| Compound | Space group | Case | Functional | Linear specific heat coefficient γ [mJ/(mol K²)] |
|---|---|---|---|---|
| cubic Ti7Co | Im-3m, #229 | - | PBEsol+DMFT | 43.112 |
| cubic Ni3AgN | Pm-3m, #221 | +3% biaxial strain in the (001) plane | PBEsol+DMFT | 31.460 |